Compound; Space group; System; Method; Remark; Result
LiMgBN2; #119; (100)-oriented surface, t_film = 7.6 Å; DFT-HSE06; -; surface energy per unit area 0.72 J m⁻²
double perovskite Ca2LaNbO6; -; -; DFT-HSE06; -; "calculated direct band gap 5.06 eV; bandgap calculated with spin–orbit coupling (SOC) 4.84 eV"
TaNb6Ru5; #65; -; DFT-r2SCAN; -; DOS at EF 0.92 per eV per atom
Sr3VN3; P63/m; -; r2SCAN shifted to the HSE06 gap; -; "refractive index perpendicular to the c axis at 589 nm 2.42; index of refraction for c-polarized light (589 nm) 2.82"
Fe3ZnSb8; #10; -; DFT-r2SCAN; -; "Sb 5p electron count per atom (filled states) 3.4; mean energy of the filled antimony 5p states measured from the Fermi level -3.22 eV"
Rb2ZrBr8; C2/m; -; r2SCAN+rVV10; -; electron effective mass me* along the a direction 0.49 mₑ
K2MgAu4S4; #72; -; DFT-r2SCAN; -; "average QTAIM charge of K 0.84 e; average QTAIM charge of Mg 1.68 e; average QTAIM charge of Au 0.01 e; average QTAIM charge of S -0.85 e"
K5TlCl6; #12; -; r2SCAN+rVV10 shifted to the HSE06 gap; -; "long-wavelength index of refraction 1.64; high-frequency dielectric constant 2.70; n(589 nm) 1.67; long-wavelength birefringence 0.000; birefringence at 589 nm 0.001; Abbe number Vd 34"
Ag2CdSiSe2S2; C2; Se vacancy, in the growth that favours it most; r2SCAN with HSE06 band edges; -; "defect formation energy at the valence band maximum (q = +2) 0.88 eV; defect formation energy at the valence band maximum (q = +1) 1.82 eV; defect formation energy at the valence band maximum (q = 0) 2.08 eV"
Ti2Pt3Cu2; #12; -; DFT-r2SCAN; -; "Ti 3d contribution to N(EF) in states per eV per Ti atom 0.87; Pt 5d contribution to N(EF) in states per eV per Pt atom 0.27; Cu 3d contribution to N(EF) in states per eV per Cu atom 0.089"
In4PS3; #139; -; r2SCAN+rVV10; -; B0 75 GPa
Cs2Ni3S4; #194; interstitial Li atom (Li(i)), at the chemical potential limit most favorable to the defect; r2SCAN+rVV10 with HSE06 band edges; further charges may be stable; "defect formation energy at the valence band maximum (q = +1) 0.18 eV; defect formation energy at the valence band maximum (q = -1) 5.39 eV"
skutterudite Co2Ge3Te3; -; As substituting for Te (AsTe), 18f (0.05, 0.6, 0.6), growth conditions giving the lowest defect formation energy; r2SCAN with HSE06 band edges; further charges may be stable; "defect formation energy at the valence band maximum (q = +1) 0.62 eV; defect formation energy at the valence band maximum (q = -1) 0.74 eV"
MoCrCoIr; #47; -; DFT-r2SCAN; -; "elastic tensor component C11 266 GPa; elastic tensor component C12 161 GPa; elastic tensor component C13 158 GPa; elastic tensor component C22 322 GPa; elastic tensor component C23 158 GPa; elastic tensor component C33 338 GPa"
AgZn2AlTe4; I-42m; -; r2SCAN+rVV10; -; "vibrational free energy at 50 K 24 meV per atom; vibrational free energy at 100 K 17 meV per atom; vibrational free energy at 200 K -9 meV per atom; vibrational free energy at 298 K -46 meV per atom; vibrational free energy at 600 K -204 meV per atom; vibrational free energy at 1000 K -472 meV per atom"
Bi4SeS5; #12; -; r2SCAN + SOC; The undoped crystal's own electrons and holes change the coefficient by 10 μV/K or more up to 10¹⁸ per cm³ at 300 K, up to 10²⁰ at 600 K and up to 10²⁰ at 900 K, and the second set's often at heavier doping and lower temperature too. Those values, of which some even have their sign reversed, hang on the gap, and on giving electrons and holes the same relaxation time. r2SCAN usually makes a gap too narrow. HSE06 gives these bands a gap of 0.44 eV; "intrinsic conductivity per unit relaxation time (σ/τ) at T = 300 K 0.045 ×10¹⁸ per Ω m s; intrinsic conductivity per unit relaxation time (σ/τ) at T = 600 K 1.3 ×10¹⁸ per Ω m s; intrinsic conductivity per unit relaxation time (σ/τ) at T = 900 K 4.9 ×10¹⁸ per Ω m s"
ZnBeSi2N4; #82; -; r2SCAN with HSE06 band edges; -; "p-type limit of EF − EV 2.02 eV; n-type pinning energy below the conduction band minimum 0.55 eV"
Sc3NiIr2; #65; -; DFT-r2SCAN; -; DOS at EF 0.42 per eV per atom
Cd2UTcO8; #65; -; DFT-r2SCAN; -; net magnetic moment μ 0.00 Bohr magnetons per atom
MgTa2Ru3; P4/mmm; -; DFT-r2SCAN; -; E_f -0.48 eV atom⁻¹
ZnAl2Te2Se2; #1; -; r2SCAN and r2SCAN+rVV10; -; "refractive index with the optical electric field at polar angle 83° from the z-axis and azimuthal angle 179° from the x-axis 2.543; refractive index with the optical electric field at polar angle 54° from the z-axis and azimuthal angle 85° from the x-axis 2.557; refractive index with the optical electric field at polar angle 37° from the z-axis and azimuthal angle −82° from the x-axis 2.603"
CaAl2Te4; #125; -; HSEsol; -; E_f -0.93 eV atom⁻¹
CaCd2Sb2; C2/m; -; DFT-PBEsol; -; ΘD (elastic) 199.5 K
Cu2WO4; P-1; Cl on O's site, site 2i at 0.49 0.45 0.66; r2SCAN with HSE06 band edges; -; "zero-phonon line (ZPL) for hole capture at q = 0 1.26 eV; reorganization energy for hole capture by the q = 0 defect 0.35 eV; mean phonon energy Eph for capture of a hole by the 0 charge state 54 meV; emission maximum assuming radiative hole capture by a center of charge 0 0.91 eV"